First-principles data

r2SCAN run on Fe₁₂As₅ (space group R32, #155) finished: ε_1 at 633 nm = -2.2, imaginary permittivity ε″ at 633 nm = 20
r2SCAN run on Sr₂IrInN (space group P4/mmm, #123) finished: ε_1 at 633 nm = -13, imaginary permittivity ε″ at 633 nm = 8.4
r2SCAN run on Pd₅Al₂ (space group Ibam, #72) finished: ε_1 at 633 nm = -4.6, imaginary permittivity ε″ at 633 nm = 16
r2SCAN run on LaY₂SnC (space group P4/mmm, #123) finished: ε_1 at 633 nm = 6.6, imaginary permittivity ε″ at 633 nm = 12
r2SCAN run on La₂SnSi₂ (space group P4/mbm, #127) finished: ε_1 at 633 nm = 0.35, imaginary permittivity ε″ at 633 nm = 21
r²SCAN+rVV10 run on TlAmS2 (space group R-3m) finished: ε_1 at 633 nm = 7.6, imaginary permittivity ε″ at 633 nm = 2.6
r2SCAN run on Hf₃Cu₂Al₇ (space group R3̄m, #166) finished: ε_1 at 633 nm = 2.4, imaginary permittivity ε″ at 633 nm = 28
r2SCAN run on CaSc₂Ga₃ (space group P4/mmm, #123) finished: ε_1 at 633 nm = 1.2, imaginary permittivity ε″ at 633 nm = 23
r2SCAN run on Y₃Rh₂Ag (space group P4/mmm, #123) finished: ε_1 at 633 nm = -5.5, imaginary permittivity ε″ at 633 nm = 9.7
r2SCAN run on ZrRhGa₄ (space group Cmcm, #63) finished: ε_1 at 633 nm = 4.3, imaginary permittivity ε″ at 633 nm = 28
r2SCAN run on NbV₂Rh (space group Ama2, #40) finished: ε_1 at 633 nm = -12, imaginary permittivity ε″ at 633 nm = 44
r2SCAN run on Mg₂B (space group R3̄m, #166) finished: ε_1 at 633 nm = -25, imaginary permittivity ε″ at 633 nm = 23
r2SCAN run on BaSr₂LaPt (space group P4/mmm, #123) finished: ε_1 at 633 nm = -2.8, imaginary permittivity ε″ at 633 nm = 11
r2SCAN run on Sr₃MgIn₂ (space group P4/mmm, #123) finished: ε_1 at 633 nm = -8.0, imaginary permittivity ε″ at 633 nm = 12
r2SCAN run on Y3RhAg2 (space group Cmmm) finished: ε_1 at 633 nm = -4.0, imaginary permittivity ε″ at 633 nm = 7.5
r2SCAN run on triiron silicide (space group Pm3̄n, #223) finished: ε_1 at 633 nm = 2.2, imaginary permittivity ε″ at 633 nm = 29